Simulation summary

crystal  space group  functional  result
Co1 O6 Ta2  No. 136  Boltzmann equation in the hybrid HSE06  coherence fraction κC/κL at 300 K (HSE06, BTE) 9.57 %; HSE06 mean relative line width of the phonon modes at 300 K from the Peierls-Boltzmann equation 3.02 %
Ti4NbCo5  P4/mmm  DFT-r2SCAN  minimum titanium–cobalt bond distance d_min 2.57 Å; minimum niobium–cobalt bond distance d_min 2.67 Å